Simulation summary

| Formula | Symmetry | Functional | ε′(633 nm) | Optical dielectric constant (imaginary part, 633 nm) |
|---|---|---|---|---|
| Ba4GaMg3 | P4/mmm | r²SCAN | -3.2 | 13 |
| Bi2NbPd9 | P4/mmm | r²SCAN | -4.2 | 36 |
| Sr2Cu4Zn5 | C2/m | r²SCAN | -16 | 12 |
| HfMg2Zr2 | I4/mmm | r²SCAN | -6.8 | 26 |
| Ba2Ge4NiZn3 | P-4m2 | r²SCAN | 3.7 | 13 |
| Ag6AuGa | P4/mmm | r²SCAN | -22 | 7.9 |
| ScZrAg | C2/m | r²SCAN | -4.9 | 23 |
| Ca4Pd2Pt | R-3m | r²SCAN | -5.5 | 15 |
| Cu9Mg2Sm | P63/mmc | r²SCAN | -14 | 8.8 |
| half-Heusler NiSbTi | - | r²SCAN | 19 | 11 |
| Sr2Rh4GeAs3 | P-4m2 | r²SCAN | -3.5 | 11 |
| CrMoTa2 | P4/mmm | r²SCAN | 1.9 | 19 |